Computed values

We ran PET-OMat-S (machine-learned potential) on Rb2LiScF6 (space group Fm-3m) and found that its cell volume V (Z = 4) is 605.2 Å³. We ran r²SCAN on TiVS2 (space group P63/mmc) and found that its cell volume V (Z = 2) is 121.0 Å³ and its volume per atom is 15.13 Å³. When ScInAl2O6 (space group P-3m1) is calculated with MACE-MPA-0 (machine-learned potential), the volume of the unit cell is 109.4 Å³, the number of atoms in the cell is 10 and the volume per atom is 10.94 Å³. We ran r²SCAN+U on NiMn4O5 (space group I4/m) and found that its unit cell volume (Z = 2) is 211.6 Å³. When Sr2Pb2TeBr6 (space group Imm2) is calculated with HSE06+D3, the volume of the unit cell (Z = 2) is 666.4 Å³ and the volume per atom is 30.29 Å³. We ran r²SCAN on 2H-copper indium oxide (space group P63/mmc) and found that its unit-cell volume (8 atoms) is 109.4 Å³ and its volume per atom is 13.67 Å³. We ran HSE06 on K2MoOBr5 (space group I4mm) and found that its conventional cell volume is 571.5 Å³ and its number of atoms in the cell is 18. When RbLaTl2I6 (space group R3) is calculated with SevenNet-0 (machine-learned potential), the cell volume V (hexagonal axes) is 1586 Å³ and the number of formula units Z is 3. We ran PBEsol+D3(BJ)+U on SrZnGe2O6 (space group R-3) and found that its unit-cell volume (hexagonal axes, 30 atoms) is 384.4 Å³ and its volume per atom is 12.81 Å³. When ZrHfGe2Sb2 (space group P4mm) is calculated with PBEsol, the cell volume V (6 atoms) is 122.3 Å³ and the volume per atom is 20.38 Å³. We ran WC on Pt2Ni (space group P-3m1) and found that its unit cell volume is 41.49 Å³ and its number of atoms in the cell is 3. When Hf2Zr2NbN5 (space group I4mm) is calculated with r²SCAN, the unit-cell volume is 232.4 Å³, the number of atoms in the cell is 20 and the volume per atom is 11.62 Å³.